First-principles data

eta-Zn$_{2}$Mg | LDA | magnetic moment: 0.00 μB per formula unit
C14 Os$_{2}$Hf | r2SCAN | net magnetic moment: 0.00 μB per formula unit
Co$_{2}$Ru$_{3}$W (P-6m2) | PBEsol+SOC (remark: another spin order may be lower) | total magnetic moment per formula unit: 2.46 μB
PbYCa$_{2}$H$_{4}$ (P4/mmm) | r2SCAN | net magnetic moment per f.u.: 0.00 Bohr magnetons
InIrCaH$_{6}$ (F-43m) | PBEsol | net moment: 0.00 μB/formula unit
Ir$_{3}$Ba$_{4}$LiN$_{6}$ (Im-3m) | r2SCAN | total spin moment: 0.00 μB/formula unit
HfCaN$_{2}$ (R-3m) | HSE06 | net moment: 0.00 μB/formula unit
Pd$_{4}$Cu$_{3}$BaO$_{12}$ (Im-3) | r²SCAN+U | M$_{tot}$: 2.98 μB per formula unit
monoclinic double perovskite NiMnLu$_{2}$O$_{6}$ | r2SCAN | net moment: 5.0 μB/formula unit
CsBaNb2Se6 (P-6m2) | r²SCAN+rVV10 | magnetic moment per formula unit: 0.00 μB
Sn$_{3}$Ra (P6$_{3}$/mmc) | r2SCAN | net magnetic moment: 0.00 μB per formula unit
Ga$_{2}$PtLi (Fm-3m) | r2SCAN | total magnetic moment: 0.00 μB per formula unit
Co$_{3}$U$_{2}$Ge (P6$_{3}$/mmc) | r2SCAN (remark: the magnetic order is undecided) | total magnetic moment per formula unit: 0.00 μB
GeNbO$_{4}$ (C2/m) | r2SCAN | net magnetic moment: 0.00 μB/formula unit
NiScSi$_{3}$ (Cmmm) | r²SCAN+rVV10 | total spin moment: 0.00 μB/formula unit
Ag$_{4}$O$_{7}$N$_{2}$ (P-4n2) | HSE06 | total spin moment: 0.00 μB per formula unit